Calculated properties

1. Zr8Co7Bi8 (space group Pm): r2SCAN unit cell volume 469.7 Å³, number of atoms in the cell 23
2. rhombohedral CNH₆F (space group R3m, no. 160): PBE+D3(BJ) volume of the unit cell (hexagonal axes, Z = 3) 223.7 Å³, volume per atom 8.286 Å³
3. CdMg2Se3 (space group P-3m1): PBE unit cell volume (6 atoms) 131.2 Å³
4. trigonal Ag₅Al (space group P3̄m1, no. 164): EAM (force field) unit cell volume (6 atoms) 101.6 Å³
5. tetragonal CuBiO₄ (space group I4̄, no. 82): PET-MAD-S 1.6 (machine-learned potential) unit-cell volume 172.7 Å³, number of formula units Z 2
6. Cs2Bi2O5 (space group P1): r2SCAN cell volume V 205.2 Å³, number of atoms in the cell 9, volume per atom 22.80 Å³
7. rhombohedral SrPbF₆ (space group R3̄, no. 148): r2SCAN unit cell volume (hexagonal axes, 24 atoms) 473.9 Å³, volume per atom 19.74 Å³
8. Rb2NiP (space group P-3m1): r2SCAN+rVV10 volume of the unit cell (4 atoms) 120.8 Å³, volume per atom 30.20 Å³
9. tetragonal La₆ZnN₂ (space group I4/mmm, no. 139): r2SCAN+rVV10 cell volume (18 atoms) 470.7 Å³
10. pyrite-type GeO₂: WC unit cell volume (Z = 4) 107.1 Å³
11. tetragonal In₂GaP₃ (space group P4̄m2, no. 115): r2SCAN unit-cell volume (12 atoms) 286.1 Å³
12. Y2InSc3O6 (space group C2/m): r2SCAN cell volume 389.6 Å³, number of formula units Z 2